Crystal, Space group, Case, Theory, Remark, Result
ZnAl10O16, R3m, "Li on Zn's site, in the growth that favours it most", r²SCAN with HSE06 band edges, further charges may be stable, defect formation energy at mid-gap 0.01 eV
UO₂Cl₂ (uranyl chloride), Pnma, "vacant chlorine site (Va_Cl), chemical potential limit: equilibrium with host decomposition phases", r²SCAN with HSE06 band edges, further charges may be stable, defect formation energy at mid-gap 0.45 eV
double perovskite NaLaMgWO₆, C2/m, (0 2 1) surface plane, r2SCAN meta-GGA, -, surface energy 1.10 J/m^2
K₂GeBr₄, Fdd2, -, r²SCAN+rVV10, -, average volume per atom 33.6 Å³ per atom
MnAlF₅, Cmcm, "(1 1 0) surface plane, terminated by 2 F over Al", r²SCAN+U, -, atom-projected moment m of the Mn atoms closest to the surface 4.22 μ_B
MnNi₄, I4/m, -, r2SCAN meta-GGA, -, "optical dielectric constant (real part, 633 nm) -10; imaginary relative permittivity (2nk) at 633 nm 24"
CaCu₂O₄, I4₁/a, constrained to the SrCu₂O₄ lattice, r²SCAN0, -, calculated minimum direct energy gap 2.954 eV
Ta2VCo9, P4/mmm, -, r²SCAN+SOC, -, spin-only saturation magnetization μ₀M_s 0.47 T
HfIrCoIn, F4̄3m, -, HSE06 hybrid DFT, -, calculated band gap Eg 0.00 eV
ErAgGe, P6̄2m, -, HSE06 hybrid DFT, -, thermoelectric power of the undoped crystal at 300 K with density-of-states scattering -17 uV/K; thermoelectric power of the undoped crystal at 600 K with density-of-states scattering -16 uV/K; thermoelectric power of the undoped crystal at 900 K with density-of-states scattering -9 uV/K
BaYCuCoO₅, P4/nmm, -, HSE06 hybrid DFT, -, calculated band gap Eg 2.47 eV
Ba₃Si₂As₄, C2/c, -, r²SCAN+rVV10 shifted to the HSE06 gap, -, calculated absorption onset energy minus bandgap 0.27 eV; direct optical absorption onset E_onset at 10 μm⁻¹ 1.63 eV; 589 nm absorption coefficient due to k-conserving transitions 22 per μm; limiting efficiency of a 0.5-micrometre-thick solar cell based on the direct absorption spectrum 17.8 %
Na₃Li₂PuO₆, C2/m, -, r²SCAN+U, -, opposite-spin valence band edge below the VBM 0.10 eV; opposite-spin CBM relative to the overall CBM 0.23 eV
LaAuAs2, Pnma, -, r2SCAN meta-GGA, -, density of states at the Fermi level 0.13 per eV per atom
CaBi₂ZrO₆, R3, -, r2SCAN meta-GGA, -, pressure coefficient of the band gap dE_g/dP -9.9 meV/GPa; calculated change in band gap per unit volumetric strain 0.63 eV; calculated dE_g^dir/d ln V 0.88 eV; bulk modulus (K) 62.9 GPa
YNiGeSi, Cmcm, -, r2SCAN meta-GGA, -, stiffness coefficient c44 77.7 GPa; stiffness coefficient c55 62.2 GPa; stiffness coefficient c66 57.8 GPa